DFT results

trigonal CaBi2O6 (P-31m, #162) by QSGW with the vertex → band gap by QSGW with the vertex 3.55 eV, least direct gap by QSGW with the vertex 3.70 eV